Simulation summary

Q: What does BEEF-vdW give for the silver mercury gallium telluride AgHg$_2$GaTe$_4$ in I-42m, no. 121?
A: The cell volume is 565.9 Å³ and the number of atoms in the cell is 16.

Task: estimate the r2SCAN meta-GGA result for La3CCl3 in I4132.
Answer: unit cell volume 1472 Å³ and number of formula units Z 8

Task: estimate the DFT (PBE) result for intermetallic Zr$_3$TaCr$_2$ in Fd-3m, no. 227.
Answer: unit cell volume (Z = 16) 1774 Å³

Q: What does optB88-vdW give for Cs$_2$SeBrF$_6$ in Fm-3m, no. 225?
A: The unit-cell volume (Z = 4) is 885.9 Å³ and the volume per atom is 22.15 Å³.

Q: What does r2SCAN meta-GGA give for Co in Pm-3n?
A: The volume of the conventional unit cell is 87.41 Å³ and the number of atoms in the cell is 8.

Q: What does r2SCAN meta-GGA give for Li$_3$Mg$_2$Zn$_7$In$_3$Se$_2$S$_{13}$ in P1, no. 1?
A: The unit cell volume (Z = 1) is 649.8 Å³.

Task: estimate the HSE06 hybrid DFT result for the gallium aluminum telluride Ga$_2$AlTe$_3$ in C2/m, no. 12.
Answer: cell volume V 814.6 Å³ and number of formula units Z 4

Task: estimate the optPBE-vdW result for InAl4N2P3 in R3m.
Answer: unit cell volume (hexagonal axes, 30 atoms) 531.6 Å³

Task: estimate the rVV10 result for Sc$_2$SeTe$_2$ in R-3m, no. 166.
Answer: volume of the conventional unit cell (hexagonal axes) 420.7 Å³ and number of atoms in the cell 15

Task: estimate the r2SCAN meta-GGA result for Hg3Tl in Cmcm.
Answer: cell volume (Z = 4) 448.3 Å³

Q: What does rSCAN give for Ru$_6$GeSi$_2$ in P-6, no. 174?
A: The volume of the conventional unit cell is 123.2 Å³ and the number of formula units Z is 1.

Q: What does r2SCAN meta-GGA give for intermetallic LaNiRh in Imma, no. 74?
A: The unit cell volume is 208.8 Å³ and the number of atoms in the cell is 12.

Task: estimate the r2SCAN meta-GGA result for Ge$_2$HfTiO$_6$ in I4mm, no. 107.
Answer: unit cell volume 264.5 Å³ and number of formula units Z 2

Task: estimate the PET-OMAD-S (machine-learned potential) result for Al$_4$Sb$_3$As in P-43m, no. 215.
Answer: cell volume 219.8 Å³ and number of formula units Z 1

Task: estimate the EAM (force field) result for intermetallic Fe$_2$Co$_7$Ni in P3m1, no. 156.
Answer: cell volume V 111.5 Å³ and number of atoms in the cell 10

Task: estimate the DFT (PBEsol) result for rutile (TiO$_2$).
Answer: volume of the unit cell (Z = 2) 61.82 Å³

Task: estimate the r2SCAN+D3(BJ) result for Y3Sc2In2N7 in I4/mmm.
Answer: unit-cell volume (Z = 2) 366.9 Å³

Q: What does PET-OMat-S (machine-learned potential) give for Li4BiH4 in I4/m (remark: doubtful: it relaxed to a cell whose proportions differ from the given one's by over 8%)?
A: The unit cell volume (18 atoms) is 201.8 Å³.

Q: What does DFT (PBEsol) give for intermetallic TiRh$_2$Al$_3$ in P4/mmm, no. 123?
A: The unit cell volume (Z = 1) is 84.34 Å³ and the volume per atom is 14.06 Å³.

Q: What does PBE+D3(BJ) give for cubic SrF$_2$?
A: The volume of the conventional unit cell is 194.8 Å³ and the number of atoms in the cell is 12.

Q: What does SevenNet-0+D3(BJ) (machine-learned potential) give for tetragonal CsPb$_2$Cl$_5$?
A: The cell volume V (Z = 4) is 976.7 Å³.

Task: estimate the HSE06 hybrid DFT result for AsNO in I2$_1$2$_1$2$_1$, no. 24.
Answer: volume of the conventional unit cell (Z = 4) 181.8 Å³

Q: What does PET-OMAD-S (machine-learned potential) give for the calcium silver aluminum telluride Ca$_2$AgAlTe$_4$ in I-42m, no. 121?
A: The volume of the unit cell is 578.2 Å³ and the number of formula units Z is 2.

Task: estimate the r2SCAN meta-GGA result for the barium gallium oxide Ba$_3$Ga$_2$O$_6$ in P2$_1$/c, no. 14.
Answer: conventional cell volume 409.0 Å³ and number of formula units Z 2

Task: estimate the DFT (PBEsol) result for intermetallic W$_3$Mo$_2$Ru in P4/mmm, no. 123.
Answer: conventional cell volume 91.45 Å³, number of formula units Z 1 and volume per atom 15.24 Å³

Q: What does r2SCAN meta-GGA give for intermetallic ZrRh$_2$Li in P4/mmm, no. 123?
A: The conventional cell volume is 59.80 Å³ and the number of atoms in the cell is 4.

Task: estimate the r2SCAN meta-GGA result for intermetallic RhCu in R-3m, no. 166.
Answer: cell volume (hexagonal axes) 76.83 Å³ and number of atoms in the cell 6

Task: estimate the r2SCAN meta-GGA result for the calcium copper tin sulfide CaCuSnS$_2$ in P4/nmm, no. 129.
Answer: unit-cell volume 218.5 Å³ and number of atoms in the cell 10

Q: What does HSE06 hybrid DFT give for Cs2GeF6 in Fm-3m?
A: The conventional cell volume (Z = 4) is 761.0 Å³.

Q: What does r2SCAN+U give for Sr$_{16}$Cr$_7$VSb$_8$O$_{48}$ in I4/m, no. 87?
A: The volume of the unit cell is 1963 Å³ and the number of formula units Z is 2.

Q: What does vdW-DF-cx give for the aluminum telluride Al$_2$Te$_3$ in Cc, no. 9?
A: The volume of the unit cell is 643.1 Å³, the number of atoms in the cell is 20 and the volume per atom is 32.15 Å³.

Q: What does r2SCAN+rVV10 give for ZnSnSbP in Cc, no. 9?
A: The conventional cell volume (16 atoms) is 421.9 Å³.